First-principles data

CaCuAu4Ga2 (R-3m, no. 166) / r²SCAN / CIELAB lightness L* 87 / redness (a*) 3 / b* 9 / CIELAB chroma 10
Tb2Ru3Si5 (Ibam, no. 72) / r²SCAN / CIELAB lightness L* 72 / redness (a*) 0.00 / b* 1 / CIELAB chroma 1
Ti2ZnAl3 (Cmmm) / r²SCAN / CIELAB lightness L* 79 / redness (a*) -2 / b* 7 / CIELAB chroma 7
InTe2 (C2/m, no. 12) / r2SCAN+rVV10 / CIELAB lightness L* 72 / redness (a*) -2 / b* 0.00 / CIELAB chroma 2
Mg13Ir3 (R-3c, no. 167) / r²SCAN / CIELAB lightness L* 78 / redness (a*) -1 / b* 0.00 / CIELAB chroma 1
La2AuIn2 (C2/m, no. 12) / r²SCAN / CIELAB lightness L* 78 / redness (a*) -2 / b* 6 / CIELAB chroma 7
Ta4Nb5Pt2 (C2/m, no. 12) / r²SCAN / CIELAB lightness L* 84 / redness (a*) -1 / b* 5 / CIELAB chroma 5
Pd12PtIn3 (P4/mmm, no. 123) / r²SCAN / CIELAB lightness L* 82 / redness (a*) 0.00 / b* 0.00 / CIELAB chroma 1
Nb4AlC2S (P-6m2, no. 187) / r²SCAN / CIELAB lightness L* 74 / redness (a*) 6 / b* -4 / CIELAB chroma 8
LiIrAl2 (Fm-3m, no. 225) / r²SCAN / CIELAB lightness L* 74 / redness (a*) 23 / b* 8 / CIELAB chroma 24
La3SbI3 (I4132) / r2SCAN+rVV10 / CIELAB lightness L* 47 / redness (a*) 8 / b* 2 / CIELAB chroma 8
AcThPt2 (R-3m) / r²SCAN / CIELAB lightness L* 90 / redness (a*) -15 / b* 15 / CIELAB chroma 21
Ca2Cu4As3P (P-4m2, no. 115) / r²SCAN / CIELAB lightness L* 66 / redness (a*) -2 / b* -6 / CIELAB chroma 6
Sr3Au11 (Immm, no. 71) / r²SCAN / CIELAB lightness L* 79 / redness (a*) 9 / b* 9 / CIELAB chroma 13
Y3Zn3Al (C2/m, no. 12) / r²SCAN / CIELAB lightness L* 77 / redness (a*) 2 / b* 9 / CIELAB chroma 9
La3Pt7Au2 (R-3m, no. 166) / r²SCAN / CIELAB lightness L* 80 / redness (a*) 0.00 / b* 4 / CIELAB chroma 4